Simulation summary

N12-SX gives ZrIrAs (space group P4/nmm) a calculated E_gap of 0.00 eV.
r²SCAN+rVV10 predicts that KSrHgI₅ (space group C2/c) has an energy above the convex hull of 52 meV per atom, a cohesive energy of 2.59 eV per atom, a crystal density of 4.39 g/cc and a SOC-corrected formation energy of -1.223 eV per atom.
hybrid DFT (HSE06) predicts that magnesium incorporated on the aluminum sublattice (Mg_Al) in delafossite AgAlO₂ (space group R3̄m) has an ε(1−/0) − E_v of 0.15 eV and an E_c − ε(1−/0) of 2.65 eV.
hybrid DFT (HSE06) predicts that MnPaO₃ (space group R3̄c) has a maximum absolute local magnetic moment on Mn (atomic-sphere integration) of 4.01 μ_B and a maximum absolute local magnetic moment on Pa (atomic-sphere integration) of 0.75 μ_B.
r²SCAN + spin-orbit coupling predicts that WMo₂Te₆ (space group P3m1) has a spin-orbit-induced spin splitting in the conduction band of 26 meV.
DFT (r2SCAN) gives MnNi₁₂Sb₃ (space group P4/mmm) a Mn-projected spin moment magnitude from a calculation with spin-orbit coupling of 3.66 μ_B and a net spin magnetisation including spin-orbit coupling of 6.64 μB per formula unit.
r²SCAN+rVV10 gives Ca3Y3ScSe8 (space group R-3m) a distance between the nearest scandium and selenium atoms of 2.77 Å, a distance between the nearest yttrium and selenium atoms of 2.86 Å and a distance between the nearest calcium and selenium atoms of 2.90 Å.
r²SCAN+rVV10 predicts that Tl2CdGeTe4 (space group I-42m) (at 300 K) has an ω at 50% κ_ph accumulation (100 nm grains) of 34 cm^-1 and an ω at 90% κ_ph accumulation (100 nm grains) of 85 cm^-1.
DFT (LDA) predicts that MgPtSn (space group F4̄3m) has a ΔE_f of -0.72 eV per atom.
hybrid DFT (HSE06) gives Sr₅Pt₂Sn (space group I4/mcm) a calculated E_gap of 0.00 eV.
DFT (r2SCAN) predicts that Tb2Cu(SO4)2(OH)4 (space group P21/c) (at 300 K) has a κ_ph ∥ a of 2.3 W m⁻¹ K⁻¹.
hybrid DFT (HSE06) gives Ba₃OTe₂ (space group Pnma) a calculated E_gap of 2.46 eV.
r²SCAN with HSE06 band edges predicts that the crystalline Ta₃Hf/amorphous ZrO₂ interface, with 7 interfacial O atoms per nm² (remark: a learned potential made the glass; doubtful) has a p-SBH of 4.244 eV.
DFT (r2SCAN) gives SrHgF₆ (space group R3̄m) an energy above the convex hull of 55 meV per atom, a cohesive energy of 3.14 eV per atom, a crystal density of 5.92 g/cc and a SOC-corrected formation energy of -2.215 eV per atom.
r²SCAN with the RPA's correction gives a neutral palladium vacancy (V_Pd) in NaPd₅ (space group P6/mmm) a RPA-corrected E_f(V_Pd) of 1.02 eV.
an optimally tuned hybrid (PBE-based, with a spin-orbit correction) predicts that CuAlTe₂ (space group I4̄2d) has a calculated direct–fundamental bandgap difference (optimally tuned hybrid functional) of 0.00 eV.
DFT (r2SCAN) gives ScNiAl₃ (space group P2₁/m) an imaginary part of the interband dielectric function at 0.5 eV of 56, an imaginary part of the interband dielectric function at 0.75 eV of 35, an imaginary part of the interband dielectric function at 1 eV of 24, an imaginary part of the interband dielectric function at 1.25 eV of 22, an imaginary part of the interband dielectric function at 1.5 eV of 24 and an imaginary part of the interband dielectric function at 2 eV of 20.
r²SCAN with HSE06 band edges predicts that interstitial Cu in cubic BaF2 (space group Fm-3m) has a spectral width of the emission at T = 300 K (e⁻ capture, initial q = +2) of 0.87 eV.
hybrid DFT (HSE06) gives PbSi₄C (space group Imm2) (remark: without LO-TO splitting) a highest Γ-point phonon frequency of 669 cm^-1.
DFT (r2SCAN) gives BaPo (space group Fm-3m) a magnetic moment per atom of 0.00 μB/atom.
DFT (r2SCAN) gives MgCu3 (space group Pm-3m) a main component V_zz of the EFG tensor at Mg of 0.00 ×10²¹ V/m², a main component V_zz of the EFG tensor at Cu of -1.88 ×10²¹ V/m², an asymmetry parameter η of the Cu EFG tensor of 0.00, an unsigned quadrupole coupling constant (QCC) of Cu of 9.98 MHz and a highest Cu NQR frequency of 4.99 MHz.
DFT (r2SCAN) predicts that Y₈Si₁₁ (space group Imm2) has an intensity reflection coefficient at 450 nm of 45 %, an intensity reflection coefficient at 550 nm of 53 %, an intensity reflection coefficient at 633 nm of 57 % and an intensity reflection coefficient at 650 nm of 57 %.
DFT (r2SCAN) predicts that YRhZn (space group Cmcm) has a mean net atomic charge of Y from Bader analysis of 1.62 e, a mean net atomic charge of Rh from Bader analysis of -1.51 e and a mean net atomic charge of Zn from Bader analysis of -0.11 e.
r²SCAN+rVV10 shifted to the HSE06 gap gives C₂₈H₁₄Cl₂N₄ (space group P1̄) a n_∞ of 3.17, a clamped-ion dielectric permittivity ε(∞) of 10.0, a long-wavelength birefringence of 2.087, a birefringence at 589 nm of 4.672, a direct absorption onset at α = 1 μm⁻¹ of 0.39 eV and a calculated E_onset − E_g of 0.01 eV.
r²SCAN+rVV10 predicts that Ga₂GeS(102) (space group I4̄2d) has a surface formation energy of 0.85 J m⁻².
DFT (r2SCAN) predicts that Rh₄Pd (space group Immm) has a main component V_zz of the EFG tensor at Pd of -2.18 ×10²¹ V/m², an asymmetry parameter η of the Pd EFG tensor of 0.03, an unsigned quadrupole coupling constant (QCC) of Pd of 34.7 MHz and a highest Pd NQR frequency of 10.4 MHz.
DFT (r2SCAN) gives Cd₂Sn₂S₃Se (space group R3̄m) a volume of 23.1 A^3/atom.
DFT (r2SCAN) gives Ti₅FeZn₄ (space group P4/mmm) a main component V_zz of the EFG tensor at Fe of 0.05 ×10²¹ V/m² and an asymmetry parameter η of the Fe EFG tensor of 0.00.
r²SCAN+U predicts that Mn(SO₄)₂ (space group R3) has an electron effective mass in the ab plane of 11 m₀ and an effective mass of electrons along the crystallographic c axis of 7.6 m₀.
DFT (r2SCAN) predicts that CaNiCuGa (space group R3m) has an unscreened Drude plasma frequency ħω_p of 6.05 eV, a lowest principal unscreened plasma frequency of 3.45 eV, an energy of the lowest-lying plasmon of 5.86 eV, a plasmonic quality factor −ε_1/ε_2 at 633 nm of 0.49, a total solar absorptance of an opaque surface of 36 % and a visible transmittance T_vis at a film thickness of 10 nm of 44 %.
DFT (LDA) predicts that MgCa2F6 (space group P-31m) has a hole effective mass (harmonic mean over directions) of 1.915 m₀.
DFT-PBEsol gives Al₂In₂N₂PAs (space group Pmm2) (+2% biaxial strain in (100), no Poisson relaxation) a softest optical mode frequency at q = 0 (negative if unstable) of 81.19 cm^-1.